DFT results

Calculations on trigonal GeSb4Se4 (No. 164) with r2SCAN+rVV10 yield an interband part of Im ε(ω) at a photon energy of 0.5 eV of 15, an interband part of Im ε(ω) at a photon energy of 0.75 eV of 16, an interband part of Im ε(ω) at a photon energy of 1 eV of 18, an interband part of Im ε(ω) at a photon energy of 1.25 eV of 18, an interband part of Im ε(ω) at a photon energy of 1.5 eV of 23 and an interband part of Im ε(ω) at a photon energy of 2 eV of 40.

With DFT-r2SCAN, we obtain for orthorhombic TaW2N5 (No. 29) a volume of 10.6 Å³ per atom.